* BiNiON (No. 129): r2SCAN meta-GGA formation energy -0.2 eV per atom
* TlInSn$_{2}$Cl$_{8}$ (No. 2): r²SCAN+rVV10 field gradient Vzz (Tl) -10.3 ×10²¹ V/m², field gradient's asymmetry (Tl) 0.24, field gradient Vzz (In) 8.66 ×10²¹ V/m², field gradient's asymmetry (In) 0.39, quadrupole coupling size (In) 162 MHz, highest NQR line (In) 26.6 MHz
* PtB (No. 139): SevenNet-l3i5 (machine-learned potential) lowest optical phonon at the zone centre (negative if imaginary) 112.9 cm⁻¹
* Mg$_{2}$Al$_{7}$ (No. 162): r2SCAN meta-GGA unscreened plasma energy of free electrons 9.77 eV, lowest plasmon 14.80 eV, plasmonic quality −ε1/ε2 at 633 nm 1.8, sunlight absorbed by an opaque piece 11 %, daylight through a 10 nm film 10 %, width of hyperbolic range 0.00 eV